Calculated properties

We ran r2SCAN+rVV10 shifted to the HSE06 gap on C₈H₈Br₂ [P2₁/c] and found that its direct absorption onset at α = 1 μm⁻¹ is 4.63 eV, its computed onset–gap separation (E_onset − E_gap) is 0.06 eV, its direct absorption onset at α = 10 μm⁻¹ is 4.93 eV, its optical absorption coefficient for vertical transitions at a wavelength of 589 nm is 0.00 per μm and its photovoltaic efficiency limit of a 0.5 μm film from direct optical transitions is 0.0 %.
When Ba₃HfNb₄O₁₅ [P4bm] is calculated with r2SCAN shifted to the HSE06 gap, the direct absorption onset at α = 1 μm⁻¹ is 4.25 eV, the computed onset–gap separation (E_onset − E_gap) is 0.57 eV, the direct absorption onset at α = 10 μm⁻¹ is 4.80 eV, the optical absorption coefficient for vertical transitions at a wavelength of 589 nm is 0.00 per μm and the photovoltaic efficiency limit of a 0.5 μm film from direct optical transitions is 0.1 %.
We ran r2SCAN shifted to the HSE06 gap on RbTmBeS₃ [Cmcm] (remark: 4f levels left out) and found that its direct absorption onset at α = 1 μm⁻¹ is 3.72 eV, its computed onset–gap separation (E_onset − E_gap) is 0.11 eV, its direct absorption onset at α = 10 μm⁻¹ is 4.39 eV, its optical absorption coefficient for vertical transitions at a wavelength of 589 nm is 0.00 per μm and its photovoltaic efficiency limit of a 0.5 μm film from direct optical transitions is 0.5 %.
We ran r2SCAN shifted to the HSE06 gap on BaSr2Ge3O9 [P-1] and found that its direct absorption onset at α = 1 μm⁻¹ is 5.51 eV, its computed onset–gap separation (E_onset − E_gap) is 0.41 eV, its direct absorption onset at α = 10 μm⁻¹ is 6.36 eV, its optical absorption coefficient for vertical transitions at a wavelength of 589 nm is 0.00 per μm and its photovoltaic efficiency limit of a 0.5 μm film from direct optical transitions is 0.0 %.
When K₂Sr₂UO₆ [C2/m] is calculated with r2SCAN shifted to the HSE06 gap + SOC, the direct absorption onset at α = 1 μm⁻¹ is 4.38 eV, the computed onset–gap separation (E_onset − E_gap) is 0.46 eV, the direct absorption onset at α = 10 μm⁻¹ is 5.35 eV, the optical absorption coefficient for vertical transitions at a wavelength of 589 nm is 0.00 per μm and the photovoltaic efficiency limit of a 0.5 μm film from direct optical transitions is 0.0 %.
When YGaS3 [Ama2] is calculated with r2SCAN+rVV10 shifted to the HSE06 gap, the direct absorption onset at α = 1 μm⁻¹ is 3.07 eV, the computed onset–gap separation (E_onset − E_gap) is 0.23 eV, the direct absorption onset at α = 10 μm⁻¹ is 3.95 eV, the optical absorption coefficient for vertical transitions at a wavelength of 589 nm is 0.00 per μm and the photovoltaic efficiency limit of a 0.5 μm film from direct optical transitions is 4.0 %.
When K₂PaF₆ [P6̄2m] is calculated with r2SCAN shifted to the HSE06 gap, the direct absorption onset at α = 1 μm⁻¹ is 3.15 eV, the computed onset–gap separation (E_onset − E_gap) is 0.00 eV, the direct absorption onset at α = 10 μm⁻¹ is 8.47 eV, the optical absorption coefficient for vertical transitions at a wavelength of 589 nm is 0.00 per μm and the photovoltaic efficiency limit of a 0.5 μm film from direct optical transitions is 1.5 %.
We ran r2SCAN+rVV10 shifted to the HSE06 gap on CsYCdSe3 [Cmcm] and found that its direct absorption onset at α = 1 μm⁻¹ is 3.22 eV, its computed onset–gap separation (E_onset − E_gap) is 0.08 eV, its direct absorption onset at α = 10 μm⁻¹ is 3.64 eV, its optical absorption coefficient for vertical transitions at a wavelength of 589 nm is 0.00 per μm and its photovoltaic efficiency limit of a 0.5 μm film from direct optical transitions is 2.7 %.
When TlSbF₆ [R3̄m] is calculated with r2SCAN shifted to the HSE06 gap, the direct absorption onset at α = 1 μm⁻¹ is 5.87 eV, the computed onset–gap separation (E_onset − E_gap) is 0.24 eV, the direct absorption onset at α = 10 μm⁻¹ is 5.90 eV, the optical absorption coefficient for vertical transitions at a wavelength of 589 nm is 0.00 per μm and the photovoltaic efficiency limit of a 0.5 μm film from direct optical transitions is 0.0 %.
We ran r2SCAN+U shifted to the HSE06 gap on Rb₃MnO₃ [P2₁/c] and found that its direct absorption onset at α = 1 μm⁻¹ is 3.06 eV, its computed onset–gap separation (E_onset − E_gap) is 0.07 eV, its direct absorption onset at α = 10 μm⁻¹ is 4.09 eV, its optical absorption coefficient for vertical transitions at a wavelength of 589 nm is 0.00 per μm and its photovoltaic efficiency limit of a 0.5 μm film from direct optical transitions is 3.6 %.
We ran r2SCAN shifted to the HSE06 gap on Na₃ErY₂S₆ [C2/m] (remark: 4f levels left out) and found that its direct absorption onset at α = 1 μm⁻¹ is 4.11 eV, its computed onset–gap separation (E_onset − E_gap) is 0.85 eV, its direct absorption onset at α = 10 μm⁻¹ is 4.16 eV, its optical absorption coefficient for vertical transitions at a wavelength of 589 nm is 0.00 per μm and its photovoltaic efficiency limit of a 0.5 μm film from direct optical transitions is 0.0 %.
When C₂₂H₂₀N₂O₁₈U₂ [P1̄] is calculated with r2SCAN+rVV10 shifted to the HSE06 gap, the direct absorption onset at α = 1 μm⁻¹ is 3.35 eV, the computed onset–gap separation (E_onset − E_gap) is 0.06 eV, the direct absorption onset at α = 10 μm⁻¹ is 3.97 eV, the optical absorption coefficient for vertical transitions at a wavelength of 589 nm is 0.00 per μm and the photovoltaic efficiency limit of a 0.5 μm film from direct optical transitions is 1.8 %.